Simulation summary

compound  space group  theory  result  experiment
tetragonal Hf2NiAg3 intermetallic  P4mm  r2SCAN  energy above hull (E_hull) 107 meV atom⁻¹; crystal binding energy relative to isolated atoms 4.43 eV atom⁻¹; DOS at E_F 0.24 per eV per atom; bare linear specific-heat coefficient γ_b 3.42 mJ/(mol K²); density 11.86 g/cm3; formation energy with SOC -0.100 eV atom⁻¹  -
orthorhombic SrMg5Pd2 intermetallic  Immm  r2SCAN  energy above hull (E_hull) 12 meV atom⁻¹; crystal binding energy relative to isolated atoms 2.74 eV atom⁻¹; DOS at E_F 0.54 per eV per atom; bare linear specific-heat coefficient γ_b 10.08 mJ/(mol K²); density 3.82 g/cm3  -
triclinic thallium iron fluoride (Tl2FeF6)  P-1  r2SCAN+U  energy above hull (E_hull) 105 meV atom⁻¹; DOS at E_F 0.16 per eV per atom; bare linear specific-heat coefficient γ_b 3.51 mJ/(mol K²); density 6.83 g/cm3; formation energy with SOC -2.169 eV atom⁻¹  -
tetragonal RuRhAl2 intermetallic  P4/mmm  r2SCAN  energy above hull (E_hull) 8 meV atom⁻¹; crystal binding energy relative to isolated atoms 5.72 eV atom⁻¹; DOS at E_F 0.29 per eV per atom; bare linear specific-heat coefficient γ_b 2.76 mJ/(mol K²); density 8.12 g/cm3  -
simple cubic antimony (Sb)  -  r2SCAN+rVV10  energy above hull (E_hull) 46 meV atom⁻¹; crystal binding energy relative to isolated atoms 2.75 eV atom⁻¹; DOS at E_F 0.46 per eV per atom; bare linear specific-heat coefficient γ_b 1.09 mJ/(mol K²); density 6.97 g/cm3; formation energy with SOC 0.046 eV atom⁻¹  Sb (R-3m): cohesive energy = 265 kJ/mol (0 K), Sommerfeld coefficient = 0.11 mJ/(mol K²) (low-temperature heat capacity); Sb (amorphous, IV, explosive): formation enthalpy = 2.54 kcal/mol (298 K, relative to crystalline Sb III); Sb (metallic, hexagonal, R-3m): density = 6.684 g/cm³
orthorhombic ZrTi2Mn intermetallic  Immm  r2SCAN  energy above hull (E_hull) 54 meV atom⁻¹; crystal binding energy relative to isolated atoms 4.58 eV atom⁻¹; DOS at E_F 0.63 per eV per atom; bare linear specific-heat coefficient γ_b 5.96 mJ/(mol K²); density 6.00 g/cm3  -
monoclinic nickel germanide (Ni5Ge2)  C2/c  r2SCAN  energy above hull (E_hull) 105 meV atom⁻¹; crystal binding energy relative to isolated atoms 4.58 eV atom⁻¹; DOS at E_F 0.65 per eV per atom; bare linear specific-heat coefficient γ_b 10.71 mJ/(mol K²); density 9.13 g/cm3  -
Cu11Zn  P2/m  r2SCAN  energy above hull (E_hull) 2 meV atom⁻¹; crystal binding energy relative to isolated atoms 3.72 eV atom⁻¹; DOS at E_F 0.28 per eV per atom; bare linear specific-heat coefficient γ_b 8.0 mJ/(mol K²); density 9.12 g/cm3  -
rhombohedral InP2S6  R3  r2SCAN+rVV10  energy above hull (E_hull) 91 meV atom⁻¹; crystal binding energy relative to isolated atoms 3.47 eV atom⁻¹; DOS at E_F 0.57 per eV per atom; bare linear specific-heat coefficient γ_b 12.06 mJ/(mol K²); density 3.00 g/cm3  -
orthorhombic cesium copper palladium oxide (Cs2CuPdO4)  Amm2  r2SCAN+U  energy above hull (E_hull) 61 meV atom⁻¹; DOS at E_F 0.67 per eV per atom; bare linear specific-heat coefficient γ_b 12.64 mJ/(mol K²); density 4.50 g/cm3  -
orthorhombic yttrium palladium germanide (Y2PdGe)  Amm2  r2SCAN  energy above hull (E_hull) 17 meV atom⁻¹; crystal binding energy relative to isolated atoms 5.02 eV atom⁻¹; DOS at E_F 0.40 per eV per atom; bare linear specific-heat coefficient γ_b 3.76 mJ/(mol K²); density 6.48 g/cm3  -
CaIr6In6  Immm  r2SCAN  energy above hull (E_hull) 65 meV atom⁻¹; crystal binding energy relative to isolated atoms 4.81 eV atom⁻¹; DOS at E_F 0.73 per eV per atom; bare linear specific-heat coefficient γ_b 22.4 mJ/(mol K²); density 12.96 g/cm3; formation energy with SOC -0.259 eV atom⁻¹  -